Simulation summary

[r²SCAN+rVV10, from the optical spectrum] In2 Li1 Mg2 (space group R-3m): plasma energy of the free electrons = 7.17 eV